Computed values

## Ti₄H₅ (No. 111)
r2SCAN meta-GGA results
mass loss as H₂ in the first decomposition step: 0.51 %